Simulation summary

Ti3AuH3 (space group Pm-3n) was studied in r2SCAN, where its bare intraband plasma frequency ħω_p equals 3.30 eV, its lowest-energy plasmon equals 12.99 eV, its plasmonic quality factor −ε_1/ε_2 at 633 nm equals 0.04, its solar absorptance α_s (opaque) equals 43 %, its visible light transmittance of a 10 nm film equals 24 % and its average interband ε₂ between 800 and 2500 nm equals 36.
orthorhombic NiMg4Y (space group Pmma) was studied in r2SCAN, where its bare intraband plasma frequency ħω_p equals 3.81 eV, its smallest principal value of unscreened ħω_p equals 2.58 eV, its lowest-energy plasmon equals 11.40 eV, its plasmonic quality factor −ε_1/ε_2 at 633 nm equals 0.53, its solar absorptance α_s (opaque) equals 32 % and its visible light transmittance of a 10 nm film equals 24 %.
Within r2SCAN, tetragonal ZnRu2Cr (space group P4/mmm) is found to have a bare intraband plasma frequency ħω_p of 4.86 eV, a smallest principal value of unscreened ħω_p of 3.06 eV, a lowest-energy plasmon of 17.48 eV, a plasmonic quality factor −ε_1/ε_2 at 633 nm of 0.10, a solar absorptance α_s (opaque) of 35 % and a visible light transmittance of a 10 nm film of 12 %.
Hf4Te5S (space group C2/m) was studied in r2SCAN+rVV10, where its bare intraband plasma frequency ħω_p equals 2.63 eV, its smallest principal value of unscreened ħω_p equals 0.77 eV, its lowest-energy plasmon equals 18.58 eV, its solar absorptance α_s (opaque) equals 54 %, its visible light transmittance of a 10 nm film equals 25 % and its spectral extent of optical hyperbolicity equals 0.39 eV.
Pd2InGa (space group P4/mmm) was studied in r2SCAN, where its bare intraband plasma frequency ħω_p equals 7.35 eV, its smallest principal value of unscreened ħω_p equals 6.83 eV, its lowest-energy plasmon equals 12.53 eV, its plasmonic quality factor −ε_1/ε_2 at 633 nm equals 0.28, its solar absorptance α_s (opaque) equals 33 % and its visible light transmittance of a 10 nm film equals 35 %.
Within r2SCAN, orthorhombic Au6AgMg5 (space group Immm) is found to have a bare intraband plasma frequency ħω_p of 7.68 eV, a smallest principal value of unscreened ħω_p of 7.38 eV, a plasmonic quality factor −ε_1/ε_2 at 633 nm of 1.8, a solar absorptance α_s (opaque) of 15 %, a visible light transmittance of a 10 nm film of 25 % and a spectral extent of optical hyperbolicity of 0.00 eV.
Sc2CuGa2 (space group C2/m) was studied in r2SCAN, where its bare intraband plasma frequency ħω_p equals 2.97 eV, its smallest principal value of unscreened ħω_p equals 2.37 eV, its lowest-energy plasmon equals 14.18 eV, its plasmonic quality factor −ε_1/ε_2 at 633 nm equals 0.21, its solar absorptance α_s (opaque) equals 44 % and its visible light transmittance of a 10 nm film equals 35 %.
Y2Cu3Si (space group Pmm2) was studied in r2SCAN, where its bare intraband plasma frequency ħω_p equals 4.83 eV, its smallest principal value of unscreened ħω_p equals 4.06 eV, its lowest-energy plasmon equals 13.46 eV, its plasmonic quality factor −ε_1/ε_2 at 633 nm equals 0.76, its solar absorptance α_s (opaque) equals 36 % and its visible light transmittance of a 10 nm film equals 40 %.